BaHfBi2 [R-3m] / SCAN / theoretical band gap: 0.00 eV
BiFe2GaO6 [C2/c] / r2SCAN+U / theoretical band gap: 2.51 eV